{"formula": "trigonal HgScBr₃", "sg": "P3̄, no. 147", "xc": "r²SCAN+rVV10", "cell volume [Å³]": 604.6, "number of formula units Z": 4, "volume per atom [Å³]": 30.23}
{"formula": "monoclinic Zr₂CoGa", "sg": "P2₁/m, no. 11", "xc": "PET-OMat-S (machine-learned potential)", "cell volume [Å³]": 144.2, "number of atoms in the cell": 8}